{"formula": "Hg2CdZnS4", "sg": "I-42m", "case": "N on S's site, in the growth that favours it most", "xc": "r²SCAN with HSE06 band edges", "remark": "further charges may be stable", "midgap formation energy [eV]": 3.98}
{"formula": "rhombohedral TeSe₂", "sg": "R3̄m", "case": "F_Se defect, optimal growth conditions for forming the defect", "xc": "r²SCAN+rVV10 with HSE06 band edges", "midgap formation energy [eV]": 0.35}
{"formula": "3R-molybdenum diselenide", "case": "As_Se defect, Wyck. 3a, frac. coords. 0 0 0.42, most defect-favoring growth limit", "xc": "r²SCAN+rVV10 with HSE06 band edges", "midgap formation energy [eV]": 0.31}
{"formula": "Zn3SeS2", "sg": "Cc", "case": "N on S's site, site 4a at 0.39 0.25 0.63, in the growth that favours it most", "xc": "r²SCAN with HSE06 band edges", "midgap formation energy [eV]": 1.49}